DFT results

formula & symmetry & functional & result \\
\hline
InPdAc & Pnma, no. 62 & r2SCAN & unit cell volume 310.8 Å³; number of formula units Z 4; volume per atom 25.90 Å³ \\
Co$_{2}$Ce$_{2}$Si$_{3}$Ge$_{3}$ & C2, no. 5 & HSE06 & unit cell volume 329.0 Å³; number of formula units Z 2 \\
MgCaSrBaSi$_{2}$O$_{8}$ & P3m1, no. 156 & PET-OMAD-S (machine-learned potential) & volume of the conventional unit cell (Z = 1) 177.4 Å³ \\
ThBaF$_{6}$ & P$\bar{6}$m2, no. 187 & r2SCAN & unit-cell volume 120.2 Å³; number of atoms in the cell 8; volume per atom 15.03 Å³ \\
Co$_{6}$WTa & P4/mmm, no. 123 & PBE & cell volume V (Z = 1) 94.09 Å³; volume per atom 11.76 Å³ \\
HfLaNO$_{2}$ & Pmma, no. 51 & r2SCAN & unit cell volume 140.0 Å³; number of formula units Z 2 \\
PbSnSi$_{2}$ & R3m, no. 160 & r2SCAN & conventional cell volume (hexagonal axes, 24 atoms) 681.1 Å³; volume per atom 28.38 Å³ \\
Al$_{2}$MnSi & P6$_{3}$/mmc, no. 194 & r2SCAN & unit cell volume 109.0 Å³; number of formula units Z 2 \\
SnInO$_{3}$F & P4$_{2}$/m, no. 84 & r2SCAN & unit cell volume 306.5 Å³; number of formula units Z 4 \\
AlB2-type ZrB$_{2}$ & - & PBEsol & unit cell volume 30.21 Å³; number of atoms in the cell 3 \\
BaCu2O3 & Pmma & r2SCAN+rVV10 & cell volume V 176.2 Å³; number of atoms in the cell 12 \\
Al$_{2}$Te$_{3}$ & Cc, no. 9 & LDA & unit cell volume (20 atoms) 602.6 Å³ \\